DFT results

* CrTi5(PO4)6 (space group P1): r²SCAN+U net magnetic moment μ 0.1 μB per atom
* Sr5SeS4 (space group C2/m, monoclinic), F(S) center, 4i site at (0.2, 0, 0.3): HSE (remark: further charges may be stable) (+/0) charge transition level above the VBM 3.24 eV, (+/0) charge transition level below the CBM 0.05 eV
* BaCuPuSe4 (space group P21/m): r²SCAN+rVV10 copper site moment -0.09 μB, plutonium site moment 4.53 μB
* BaSrGe (space group Pnma): r²SCAN energy above the ground-state hull 0.0 meV atom⁻¹, cohesive energy 3.23 eV/atom, ρ_calc 4.51 g/cm³
* Au2InGaTe4 (space group I-42m), on the lattice of Ag2InGaTe4: PET-OMat-S (machine-learned potential) (remark: without LO-TO splitting) maximum zone-center phonon frequency (no LO-TO splitting) 180 cm-1
* GeBr4 (space group I-42m, tetragonal), at p = 4.5 GPa: RS-DDH computed direct gap E_g,dir 4.566 eV
* Pb2TlCs2F7 (space group C2/m, monoclinic): r²SCAN electron effective mass along a direction 3° from [100] 0.73 mₑ, electron effective mass along b 1.3 mₑ, effective electron mass at 3° to the ab-plane normal 3.2 mₑ
* SnAu2BaSe3S (space group P1, triclinic): HSE06 + SOC largest principal value of the undoped σ/τ tensor at 600 K 1.4e-05 ×10¹⁸ per Ω m s, largest principal value of the undoped σ/τ tensor at 900 K 0.0020 ×10¹⁸ per Ω m s, second-largest principal value of intrinsic σ/τ at 600 K 1e-05 ×10¹⁸ per Ω m s, second-largest principal value of intrinsic σ/τ at 900 K 0.0013 ×10¹⁸ per Ω m s, lowest principal conductivity over scattering time at 600 K without doping 1e-05 ×10¹⁸ per Ω m s, lowest principal conductivity over scattering time at 900 K without doping 0.0013 ×10¹⁸ per Ω m s
* monoclinic Bi2Rh, electron carriers: HSE06 + SOC peak thermoelectric power factor per relaxation time at room temperature 13 ×10¹⁰ W/(m K² s), peak thermoelectric power factor per relaxation time at 600 K 39 ×10¹⁰ W/(m K² s), peak thermoelectric power factor per relaxation time at 900 K 55 ×10¹⁰ W/(m K² s)
* PuAcCs2S4 (space group P2/m, monoclinic): HSE computed energy band gap 2.3 eV
* MgPd2In (space group P4/mmm): r²SCAN wavelength of the reflectance dip 390 nm, reflectivity at the bottom of the spectral dip 31 %
* CoIr2Sc3 (space group Cmmm, orthorhombic): PET-OMat-S (machine-learned potential) lowest optical phonon frequency at Γ (imaginary shown as negative) 96.33 cm-1
* CsK3Zn2H8 (space group P-3m1): r²SCAN shifted to the HSE06 gap n_o(589 nm) 1.69, real part of the refractive index for E ∥ c at 589 nm 1.73
* Ni12Sn3Te (space group P4/mmm): r²SCAN computed electronic band gap E_g with SOC included 0.00 eV
* Sn4Pd4La3 (space group Immm, orthorhombic): r²SCAN D(E_F) 0.62 per eV per atom
* PdCu3Sc4 (space group Cmmm, orthorhombic): GGA-PBEsol average volume per atom 17 Å³/atom